Simulation summary

NbRu₂Al (Fm3̄m, cubic), aluminum-site palladium (Pd_Al), on 1 of 8 sublattice sites
functional: r²SCAN+rVV10
substitution energy E_sub: 3.17 eV

LaIr2B2N (I4/mmm)
functional: r²SCAN
bulk modulus K: 240 GPa

LaPS₄ (I4₁/acd, tetragonal), 600 K
functional: r²SCAN+rVV10
median free path of the heat carriers: 38 nm
median speed of heat-carrying phonons: 2.2 km s⁻¹
median lifetime of the phonons responsible for heat conduction: 16 ps

CaZrPd₂ (P4/mmm, tetragonal)
functional: r²SCAN
Ca 3d projected DOS at the Fermi level (states/eV per Ca atom): 0.44
Zr 4d projected DOS at the Fermi level (states/eV per Zr atom): 1.07
Pd 4d projected DOS at the Fermi level (states/eV per Pd atom): 0.18

Fr₅CuO₂Se (P4/mmm, tetragonal)
functional: r²SCAN+rVV10
O quadrupolar coupling constant C_Q (absolute value): 3.52 MHz
highest pure quadrupole resonance frequency of oxygen: 1.06 MHz
electric field gradient (EFG) V_zz at selenium nuclei: -1.03 ×10²¹ V/m²
Se quadrupolar asymmetry parameter η_Q: 0.00

TiRu₃ (P6₃/mmc, hexagonal)
functional: MS0
remark: doubtful: it includes the strain energy of another functional's geometry
E_form: -0.22 eV/atom

Pt6ZnSb (P4/mmm), +1.2% biaxial strain in the (001) plane
functional: PET-OMat-S (machine-learned potential)
strain energy: 2.489 meV/atom
mean biaxial stress (tension positive): 1.990 GPa

Sc₃Au₂Zn₄ (C2/m, monoclinic)
functional: r²SCAN
ħω_p: 4.39 eV
v_F,rms: 5.34 ×10⁵ m/s
interconnect figure of merit ρλ: 14.5 ×10⁻¹⁶ Ω m²
ω_p,min: 3.57 eV
maximum Drude plasma frequency: 5.36 eV
ρλ product along the best axis: 9.91 ×10⁻¹⁶ Ω m²

Ag₂TaSbO₆ (R3̄, rhombohedral), (112̄3) surface plane
functional: r²SCAN
γ_surf: 1.12 J m-2

MnN (F4̄3m, cubic)
functional: r²SCAN
E_form: -0.44 eV/atom

KTmS2 (R-3m), electrons
functional: HSE06
300 K Seebeck coefficient when doped to 1e+18 carriers per cubic centimeter: -533 μV K⁻¹
300 K Seebeck coefficient when doped to 1e+19 carriers per cubic centimeter: -336 μV K⁻¹
300 K Seebeck coefficient when doped to 1e+20 carriers per cubic centimeter: -154 μV K⁻¹
300 K Seebeck coefficient when doped to 1e+21 carriers per cubic centimeter: -42 μV K⁻¹

NbWNiAl₃ (R3m, rhombohedral)
functional: r²SCAN
highest Gamma-point phonon wavenumber of the calculated cell: 575.0 cm^-1
mixing enthalpy with respect to R3̄m W₂NiAl₃ and R3̄m Nb₂NiAl₃: -26.62 meV/atom

C₁₄H₁₆CuN₂O₆ (P2₁/c, monoclinic)
functional: r²SCAN+rVV10
occupation n_2p per C atom: 2.7
centre of gravity of the occupied C 2p states with respect to the top of the valence band: -5.64 eV
occupation n_2p per O atom: 4.8
centre of gravity of the occupied O 2p states with respect to the top of the valence band: -4.10 eV

AcRuOsSi₂ (I4̄m2, tetragonal)
functional: r²SCAN
E_form: -0.80 eV/atom

Mo6AlGe (Pm-3)
functional: LDA
DOS near E_F (about ±0.2 eV): 0.494 states/eV per atom

SrCuMn2Se4 (Cmcm)
functional: r²SCAN
⟨q_Bader⟩(Sr): 1.50 e
⟨q_Bader⟩(Cu): 0.38 e
⟨q_Bader⟩(Mn): 1.21 e
⟨q_Bader⟩(Se): -1.08 e

CaRh₂Al₉ (P6/mmm, hexagonal)
functional: r²SCAN
density of states at the Fermi energy: 0.13 per eV per atom

D022 TiAl₃, tellurium dissolved at low concentration
functional: r²SCAN
remark: it replaces Al
solution enthalpy at the solid solubility limit: 1.21 eV
solute relaxation volume: 6.9 Å³ per solute atom

Co₂Si(101)/cubic CdS(110) contact
functional: r²SCAN+rVV10 with HSE06 band edges
remark: this method failed a lab check: a barrier's change between two metals on one substrate
φ_Bn: -0.0166 eV
φ_Bp: 2.13 eV

Sr₂PdZrO₆ (P2₁/c, monoclinic)
functional: r²SCAN shifted to the HSE06 gap
n_∞: 2.29
ε_∞: 5.24
589 nm refractive index: 2.41
long-wavelength Δn: 0.009
optical birefringence at 589 nm: 0.009
Abbe number: 13

Mo₅O₁₂F₃ (P1, triclinic)
functional: r²SCAN+U
magnetic moment: 0.00 Bohr magnetons per atom

Y3CoGe7 (Amm2)
functional: r²SCAN
imaginary dielectric function ε_2 (interband only) at 3 eV: 16
imaginary dielectric function ε_2 (interband only) at 5 eV: 8.7

AgPtAsS₂ (Cmc2₁, orthorhombic)
functional: r²SCAN
electron effective mass: 0.33 m0

Fm-3m HfN(100) on P-6m2 GaSe(0001)
functional: r²SCAN+rVV10
shortest interfacial contact distance: 2.81 Å
dipole potential step across the interface: -2.01 eV